MnPt4 intermetallic (#87); mBEEF (remark: not the ground state); volume per atom: 14.6 Å^3/atom
W3Te2Se4 (#187), Cr_{W} center, 1a site at x = 0, y = 0, z = 0, growth conditions giving the lowest defect formation energy; r²SCAN+rVV10 with HSE06 band edges (remark: further charges may be stable); E_f(q = +2, E_F = E_VBM): 0.99 eV; E_f(q = +1, E_F = E_VBM): 0.73 eV; E_f(q = 0, E_F = E_VBM): 0.97 eV; E_f(q = -1, E_F = E_VBM): 1.84 eV; E_f(q = -2, E_F = E_VBM): 3.38 eV
Mg3Rh2F12 (P-421m); DFT-r2SCAN; mass density: 4.27 g/cm3; formation energy with respect to competing phases: 32 meV/atom; cohesive energy per atom: 4.41 eV atom⁻¹
Mg2Cd2S3Se (#8); DFT (LDA); effective mass of electrons: 0.16 m_0
Y3Ir2In4 intermetallic (#174); DFT-r2SCAN; minimum iridium–indium bond distance d_min: 2.77 Å; minimum yttrium–iridium bond distance d_min: 2.92 Å; smallest indium–indium separation d_min: 2.96 Å
vanadium iridium nickel silicide (V2IrNi2Si4) (#156), uniaxially strained by +1% along [0001]; SevenNet-l3i5 (machine-learned potential); strain energy per atom: 0.346 meV/atom; σ (uniaxial, tension positive): 0.752 GPa
barium silver scandium sulfide (BaAgScS3) (#62), Eu_{Ag} center; r²SCAN with HSE06 band edges (remark: further charges may be stable); number of unpaired spins in charge state +1: 7
FeCo15Ni4 (P4/mmm); DFT-r2SCAN; (ρλ)_max (worst transport axis): 9.51 ×10⁻¹⁶ Ω m²; transport spin polarization P_t: 69 %
MAX-phase V2GaC, uniaxially strained by +1% along [1-100]; DFT (LDA); average DOS within approximately ±0.2 eV of the Fermi level: 0.575 states/eV per atom
wolframite-type ScNbO4, H_{i} center; DFT-HSE06 (remark: further charges may be stable); zero-phonon line for hole capture in charge state 0: 4.39 eV; structural relaxation energy after a defect of charge 0 captures a hole: 1.01 eV; ⟨ħω⟩ (h⁺ capture, initial q = 0): 86 meV; lower bound to the Huang-Rhys S factor for hole capture at a centre in charge state 0: 11.8; classical energy barrier for hole capture by multiphonon emission at charge 0: 2.82 eV; emission maximum assuming radiative hole capture by a center of charge 0: 3.38 eV
Tl2MnI2Br2 (#12); DFT-HSE06; maximum absolute local magnetic moment on Mn (atomic-sphere integration): 4.51 μB
SrMg2Cu2 intermetallic (#139); DFT-r2SCAN; lowest optical-branch frequency at the BZ center (negative for an imaginary mode): 106.0 cm^-1
cadmium zinc selenide (CdZnSe2) (#31), at T = 300 K; r²SCAN+rVV10; κ_lat (a axis): 5.4 W/(m K); κ_lat (b axis): 4.1 W/(m K); κ_ph ∥ c: 4.4 W/(m K)
Y3Mg3PdCuAu (#174); DFT-r2SCAN; number of electrons in occupied 4d states per Y atom: 2.3; occupied Y 4d band centre relative to E_F: -1.87 eV; number of electrons in occupied 4d states per Pd atom: 9.4; occupied Pd 4d band centre relative to E_F: -3.45 eV; number of electrons in occupied 3d states per Cu atom: 9.8; occupied Cu 3d band centre relative to E_F: -3.14 eV
magnesium ruthenium phosphide (Mg2Ru2P) (#127), (100) face, t_film = 9.0 Å; PET-OMAD-S (machine-learned potential); surface energy σ: 2.04 J/m^2
LiNd2IrO6 (P21/c); DFT-r2SCAN; compression modulus: 123 GPa